Computed values

Calculations on C14H8AgN3O3 (P-1) with r2SCAN+rVV10 yield an E_above_hull of 514 meV/atom, a cohesive energy of 5.15 eV/atom and a crystallographic density D_x of 1.96 g/cm^3.

Calculations on KTmTe₂ (#166) with r2SCAN+rVV10 (remark: 4f levels left out) yield an E_above_hull of 0.0 meV/atom, a crystallographic density D_x of 5.65 g/cm^3 and a formation enthalpy with spin-orbit coupling of -1.615 eV/atom.

With r2SCAN+rVV10, we obtain for NaSn₂SbCl₈ (#10) an E_above_hull of 63 meV/atom, a cohesive energy of 3.05 eV/atom, a crystallographic density D_x of 3.21 g/cm^3 and a formation enthalpy with spin-orbit coupling of -1.265 eV/atom.

With r2SCAN meta-GGA, we obtain for Cs3RbCd2Pb2 (Pm) an E_above_hull of 2 meV/atom, a cohesive energy of 1.60 eV/atom, a crystallographic density D_x of 4.98 g/cm^3 and a formation enthalpy with spin-orbit coupling of -0.293 eV/atom.

With r2SCAN+rVV10, we obtain for Pu₂Br₂Cl₃ (#12) an E_above_hull of 0.0 meV/atom, a cohesive energy of 4.33 eV/atom, a crystallographic density D_x of 7.06 g/cm^3 and a formation enthalpy with spin-orbit coupling of -2.225 eV/atom.

Calculations on CsInF₄·2H₂O (#15) with r2SCAN meta-GGA yield an E_above_hull of 0.0 meV/atom, a cohesive energy of 3.81 eV/atom and a crystallographic density D_x of 3.71 g/cm^3.

Calculations on Tl4SnS4 (P21/c) with r2SCAN+rVV10 yield an E_above_hull of 0.0 meV/atom, a cohesive energy of 3.30 eV/atom, a crystallographic density D_x of 6.96 g/cm^3 and a formation enthalpy with spin-orbit coupling of -0.435 eV/atom. As measured, it has a density of 6.9 g/cm³.

With r2SCAN meta-GGA, we obtain for RbNpO₂(CO₃) (#31) an E_above_hull of 0.0 meV/atom, a cohesive energy of 5.87 eV/atom, a crystallographic density D_x of 4.84 g/cm^3 and a formation enthalpy with spin-orbit coupling of -2.502 eV/atom.

With r2SCAN+rVV10, we obtain for RbNaTiBr₆ (#149) an E_above_hull of 68 meV/atom, a cohesive energy of 3.31 eV/atom and a crystallographic density D_x of 3.39 g/cm^3.

Calculations on Na₅FeO₄ (#61) with r2SCAN+U yield an E_above_hull of 2 meV/atom and a crystallographic density D_x of 2.84 g/cm^3.

With r2SCAN+rVV10, we obtain for YZnInSe₃ (#62) an E_above_hull of 59 meV/atom, a cohesive energy of 4.04 eV/atom and a crystallographic density D_x of 5.35 g/cm^3.

With r2SCAN+U+rVV10, we obtain for CsCuFe₂Cl₈ (#12) an E_above_hull of 87 meV/atom and a crystallographic density D_x of 2.95 g/cm^3.

With r2SCAN+rVV10, we obtain for ZrPoO (#129) an E_above_hull of 24 meV/atom, a cohesive energy of 6.01 eV/atom, a crystallographic density D_x of 8.31 g/cm^3 and a formation enthalpy with spin-orbit coupling of -2.189 eV/atom.

Calculations on LaCuTa2O7Cl (P4/mmm) with r2SCAN+U yield an E_above_hull of 52 meV/atom, a crystallographic density D_x of 6.72 g/cm^3 and a formation enthalpy with spin-orbit coupling of -2.863 eV/atom.

With r2SCAN+rVV10, we obtain for NaLiCu₂I₄ (#121) an E_above_hull of 78 meV/atom, a cohesive energy of 2.83 eV/atom, a crystallographic density D_x of 4.40 g/cm^3 and a formation enthalpy with spin-orbit coupling of -0.713 eV/atom.

Calculations on Rb3AmP2S8 (P21) with r2SCAN+rVV10 yield an E_above_hull of 0.0 meV/atom, a cohesive energy of 3.82 eV/atom, a crystallographic density D_x of 3.67 g/cm^3 and a formation enthalpy with spin-orbit coupling of -1.199 eV/atom.

With r2SCAN meta-GGA, we obtain for Be₂SeS (#115) an E_above_hull of 16 meV/atom, a cohesive energy of 4.33 eV/atom and a crystallographic density D_x of 3.40 g/cm^3.

Calculations on orthorhombic perovskite PrInO₃ with r2SCAN meta-GGA (remark: 4f levels left out) yield an E_above_hull of 0.0 meV/atom and a crystallographic density D_x of 7.27 g/cm^3.

With r2SCAN+rVV10, we obtain for PbSmInBr₆ (#163) (remark: 4f levels left out) an E_above_hull of 56 meV/atom, a crystallographic density D_x of 4.72 g/cm^3 and a formation enthalpy with spin-orbit coupling of -1.398 eV/atom.

With r2SCAN+rVV10, we obtain for K₂SnI₂Br₂ (#12) an E_above_hull of 49 meV/atom, a cohesive energy of 2.90 eV/atom, a crystallographic density D_x of 3.68 g/cm^3 and a formation enthalpy with spin-orbit coupling of -1.295 eV/atom.

Calculations on Na3Sc2PuTe6 (C2/m) with r2SCAN+rVV10 yield an E_above_hull of 7 meV/atom, a cohesive energy of 3.93 eV/atom, a crystallographic density D_x of 5.43 g/cm^3 and a formation enthalpy with spin-orbit coupling of -1.374 eV/atom.

Calculations on LiTl₃Cl₆ (#14) with r2SCAN+rVV10 yield an E_above_hull of 4 meV/atom, a cohesive energy of 2.97 eV/atom, a crystallographic density D_x of 5.39 g/cm^3 and a formation enthalpy with spin-orbit coupling of -1.264 eV/atom.

With r2SCAN+U, we obtain for Mn₂OF₂ (#15) an E_above_hull of 45 meV/atom and a crystallographic density D_x of 4.36 g/cm^3.

With r2SCAN+U, we obtain for Li₂Cr₅(PO₄)₄ (#2) an E_above_hull of 63 meV/atom and a crystallographic density D_x of 3.35 g/cm^3.